Simulation summary

Formula & Space group & Method & Result \\
\hline
HfSSe & P3m1, #156 & DFT-LDA & unit-cell volume 66.13 Å³; number of atoms in the cell 3 \\
Bi8Au2Rh3 & Cmmm, #65 & r²SCAN+rVV10 & volume of the conventional unit cell 649.0 Å³; number of formula units Z 2; volume per atom 24.96 Å³ \\
La2Li2Si2Ge & Cmc21, #36 & PET-MAD-S 1.6 (machine-learned potential) & volume of the conventional unit cell 598.6 Å³; number of atoms in the cell 28 \\
Pt2PdTe3 & Cmc21, #36 & PET-OMat-S (machine-learned potential) & conventional cell volume (24 atoms) 535.1 Å³; volume per atom 22.30 Å³ \\